DFT results

When trigonal Fe2Si3 [#164] is calculated with r2SCAN, the CIELAB lightness L* is 68, the a* (CIELAB colour) is 2, the b* (CIELAB color) is 2 and the CIELAB chroma C* is 3.